DFT results

We ran r2SCAN+rVV10 on glassy SnZnWInOx (Sn:Zn:W:In = 45:23:20:12) (remark: a learned potential made the glass) and found that its density ρ is 6.518 g/cc, its Young's modulus E is 90.381 GPa, its average number of nearest neighbors per cation is 5.357, its average nearest-neighbor bond length is 2.017 angstrom and its formation energy is -1.847 eV atom⁻¹. When Ca3BiO6 (R-3) is calculated with r2SCAN, the density ρ is 4.66 g/cc, the energy above the convex hull of competing phases is 86 meV per atom, the cohesive energy is 4.81 eV atom⁻¹ and the N(EF) is 0.67 per eV per atom. We ran r2SCAN on triclinic Ti3Se5 (P-1) and found that its density ρ is 5.26 g/cc. We ran r2SCAN+rVV10 on trigonal CrGa2ScSe6 (P3m1) and found that its density ρ is 5.04 g/cc, its energy above the convex hull of competing phases is 25 meV per atom and its cohesive energy is 4.06 eV atom⁻¹.